Computed values

SrCu2GaAl2 (space group Cmcm)
functional: r2SCAN meta-GGA
abs. cross section per particle volume (small sphere in water, 400–700 nm): 11 μm²/μm³
abs. cross section per particle volume (small sphere in water, 700–1350 nm): 3.5 μm²/μm³

κ-Mo4Zr9P
functional: r2SCAN meta-GGA
abs. cross section per particle volume (small sphere in water, 400–700 nm): 12 μm²/μm³
abs. cross section per particle volume (small sphere in water, 700–1350 nm): 3.8 μm²/μm³

tetragonal Ga4Ni5Mg (space group P4/mmm, No. 123)
functional: r2SCAN meta-GGA
abs. cross section per particle volume (small sphere in water, 400–700 nm): 24 μm²/μm³
abs. cross section per particle volume (small sphere in water, 700–1350 nm): 8.5 μm²/μm³

trigonal Pt2PdYSi2 (space group P-3m1, No. 164)
functional: r2SCAN meta-GGA
abs. cross section per particle volume (small sphere in water, 400–700 nm): 24 μm²/μm³
abs. cross section per particle volume (small sphere in water, 700–1350 nm): 3.4 μm²/μm³

cubic Rh7Te (space group Fm-3m, No. 225)
functional: r2SCAN meta-GGA
abs. cross section per particle volume (small sphere in water, 400–700 nm): 8.6 μm²/μm³
abs. cross section per particle volume (small sphere in water, 700–1350 nm): 2.3 μm²/μm³

Ba2Rh5Ga4 (space group Fmmm)
functional: r2SCAN meta-GGA
abs. cross section per particle volume (small sphere in water, 400–700 nm): 22 μm²/μm³
abs. cross section per particle volume (small sphere in water, 700–1350 nm): 5.1 μm²/μm³

orthorhombic Au2Mg3Ca (space group Pmc21, No. 26)
functional: r2SCAN meta-GGA
abs. cross section per particle volume (small sphere in water, 400–700 nm): 18 μm²/μm³
abs. cross section per particle volume (small sphere in water, 700–1350 nm): 3.6 μm²/μm³

monoclinic Sn2GaY2 (space group C2/m, No. 12)
functional: r2SCAN meta-GGA
abs. cross section per particle volume (small sphere in water, 400–700 nm): 12 μm²/μm³
abs. cross section per particle volume (small sphere in water, 700–1350 nm): 5.1 μm²/μm³

La5Zr3N8 (space group R-3m)
functional: r2SCAN meta-GGA
abs. cross section per particle volume (small sphere in water, 400–700 nm): 10 μm²/μm³
abs. cross section per particle volume (small sphere in water, 700–1350 nm): 27 μm²/μm³

tetragonal Al3CuCo2 (space group P4/mmm, No. 123)
functional: r2SCAN meta-GGA
abs. cross section per particle volume (small sphere in water, 400–700 nm): 18 μm²/μm³
abs. cross section per particle volume (small sphere in water, 700–1350 nm): 5.8 μm²/μm³

tetragonal RuTa4 (space group I4/m, No. 87)
functional: r2SCAN meta-GGA
abs. cross section per particle volume (small sphere in water, 400–700 nm): 12 μm²/μm³
abs. cross section per particle volume (small sphere in water, 700–1350 nm): 4.0 μm²/μm³

Sc3PdSe (space group Cmcm)
functional: r2SCAN meta-GGA
abs. cross section per particle volume (small sphere in water, 400–700 nm): 20 μm²/μm³
abs. cross section per particle volume (small sphere in water, 700–1350 nm): 7.0 μm²/μm³

MnCoPtGa (space group F-43m)
functional: r2SCAN meta-GGA
abs. cross section per particle volume (small sphere in water, 400–700 nm): 12 μm²/μm³
abs. cross section per particle volume (small sphere in water, 700–1350 nm): 11 μm²/μm³

orthorhombic GaIrYLa (space group Amm2, No. 38)
functional: r2SCAN meta-GGA
abs. cross section per particle volume (small sphere in water, 400–700 nm): 19 μm²/μm³
abs. cross section per particle volume (small sphere in water, 700–1350 nm): 5.6 μm²/μm³

tetragonal Pd2SrAs2 (space group I4/mmm, No. 139)
functional: r2SCAN meta-GGA
abs. cross section per particle volume (small sphere in water, 400–700 nm): 27 μm²/μm³
abs. cross section per particle volume (small sphere in water, 700–1350 nm): 7.0 μm²/μm³

V4MoFe3 (space group Pmmm)
functional: r2SCAN meta-GGA
abs. cross section per particle volume (small sphere in water, 400–700 nm): 9.6 μm²/μm³
abs. cross section per particle volume (small sphere in water, 700–1350 nm): 4.6 μm²/μm³